DFT results

PET-MAD-S 1.6 (machine-learned potential) predicts that Ge2BiSbS5 [Cm] has a conventional cell volume (18 atoms) of 449.7 Å³. MACE-MPA-0 (machine-learned potential) gives ZnIr2Ge [Fm-3m] a conventional cell volume of 224.7 Å³ and a number of atoms in the cell of 16. DFT (PBEsol) predicts that Ti2CaPbO6 [R3m] has a conventional cell volume (hexagonal axes) of 357.4 Å³, a number of formula units Z of 3 and a volume per atom of 11.91 Å³. rev-vdW-DF2 predicts that ordered W0.5Mo0.5O3 [P2_1/m] has a conventional cell volume (16 atoms) of 203.9 Å³.